Simulation summary

At the r2SCAN level, KLu2F7 (Cmmm) shows an energy of formation of -4.13 eV/atom.
According to r2SCAN, LiBaBi (P63/mmc) has a density of 5.81 g/cm³, an energy above competing phases of -67 meV/atom and a cohesive energy of 3.00 eV/atom.
According to r2SCAN+U+rVV10, LiVBr4 (P21/c) has a volume of 24.3 Å³/atom.
At the derived from harmonic phonons (r2SCAN+U, with PBEsol+U's Born charges) level, LiCrF4 (Cmmm) shows a harmonic heat capacity per volume at 298 K by r2SCAN+U of 3.12 MJ/(m³·K).
According to r2SCAN, ordered AgIn0.5Ga0.5 (P4/mmm) (with the lattice vectors of Ag2InSn) has a resistivity times mean free path, ρλ (in the basal plane) of 8.569 10⁻¹⁶ Ω m² and a resistivity times mean free path, ρλ (along c) of 10.07 10⁻¹⁶ Ω m².
According to HSE06 defect energies with mass action, WS2, doped with 10^20.5 cm⁻³ Nb, grown at 1100 °C with anion share 0.88 has a log10 of the holes per cm³ of 20.50, a log10 of the solubility per cm³ of 20.70 and a supersaturation of -0.146 eV.
According to PBEsol, Sr2ZnN2 (I4/mmm) has an elastic constant C44 of 22.41 GPa, a Poisson's ratio (Hill average) of 0.280, a longitudinal speed of sound in a polycrystal of 5.050 km/s, a transverse speed of sound in a polycrystal of 2.793 km/s and an elastic Debye temperature of 350.4 K.
At the r2SCAN level, ScHfGe4 (Amm2) shows a bulk modulus of 101 GPa.
At the PBE level, Ta3Cr2NiSi3 (Amm2) shows a net moment of 0.00 μB/atom.
According to r2SCAN+rVV10, Ir3TeBr7 (Cm) has a volume of 26.1 Å³/atom.
At the r2SCAN level, CsAgCl2 (I4/mcm) shows an energy of formation of -1.44 eV/atom.
At the r2SCAN level, ScPtAs (P63mc) shows a density of 9.77 g/cm³, an energy above competing phases of 94 meV/atom, a cohesive energy of 5.37 eV/atom and a states at Fermi level of 0.11 per eV per atom.
According to r2SCAN, Rb2CoH5 (Fmm2) has a density of 2.62 g/cm³ and a cohesive energy of 2.32 eV/atom.
According to PBEsol, La3ScN (Pm-3m) has a lowest optical phonon at the zone centre (negative if imaginary) of 74.80 cm⁻¹.
According to RPBE, potassium cyanide (R3m) (compare: mixture) has a volume in RPBE of 23.28 Å³ per atom and a formation energy in RPBE of -0.227 eV per atom. Experimentally, KCN (Fm-3m) has a formation enthalpy of -113 kJ/mol (298 K).
According to PBE, K2ZnSb4 (I-42d) has a density of 4.24 g/cm³, an energy above competing phases of 37 meV/atom and a cohesive energy of 2.22 eV/atom.
According to PET-OMAD-S (machine-learned potential), Pb3Se2Te (P-3m1) has an elastic constant C44 of 43.12 GPa, a Poisson's ratio (Hill average) of 0.272, a longitudinal speed of sound in a polycrystal of 3.034 km/s, a transverse speed of sound in a polycrystal of 1.699 km/s and an elastic Debye temperature of 181.2 K.
According to GLLB-SC, a nanosheet of 2H epsilon-gallium selenide (N = 4 layers) has a theoretical smallest direct gap of 1.897 eV. Measurements on bulk GaSe (ε, P-6m2) find a smallest direct gap of 2.03 eV (single crystal, 300 K, from excitonic lineshape fit to absorption edge, E perpendicular to c, optical absorption).
At the r2SCAN+U level, CoAlCl5 (C2/c) shows a density of 2.45 g/cm³ and an energy above competing phases of 44 meV/atom.
According to r2SCAN, Li5Cd (P-62m) has an energy of formation of -0.12 eV/atom.
At the r2SCAN level, RbLaEuF6 (P-6) shows a theoretical least direct gap of 0.67 eV.
According to PET-OMat-S (machine-learned potential), TiPtSi (F-43m) has an energy of formation of -0.95 eV/atom.
According to r2SCAN, NaHgF2 (R-3m) has a density of states within about 0.2 eV of the Fermi level of 0.208 states/eV per atom and a mean Fermi velocity of 4.421 10⁵ m/s.
According to r2SCAN, AgOsO3 (Pnma) has a net moment of 0.00 μB/atom.
According to r2SCAN+rVV10, BaSi3P2S4 (P1) has a density of 3.10 g/cm³ and a cohesive energy of 4.48 eV/atom.
At the PBE level, ordered Ge0.5Si2.5N4 (Pm) shows a theoretical smallest direct gap of 4.377 eV.
According to LAK, Ru3OsAl4 (Im-3m) has an energy of formation of -0.69 eV/atom.
At the r2SCAN level, Na12BeTe3F8 (I-43m) shows a density of 3.27 g/cm³, an energy above competing phases of 4 meV/atom and a cohesive energy of 3.62 eV/atom.
According to LDA, LiSbTe2 (R-3m) has a lowest optical phonon at the zone centre (negative if imaginary) of 67.91 cm⁻¹.
At the HSE06 level, BaO (Cmcm) shows a theoretical least direct gap of 3.41 eV. Experiment gives BaO (NaCl type, Fm-3m) a smallest direct gap of 3.98 eV (single crystal, 2 K, direct gap at X point).
According to r2SCAN, Th2OsSi3 (Imm2) has a shear modulus of 58 GPa and a Young's modulus of 152 GPa.
According to PBEsol, tungsten trisulfide (P4/nmm) has a lowest optical phonon at the zone centre (negative if imaginary) of -89.91 cm⁻¹.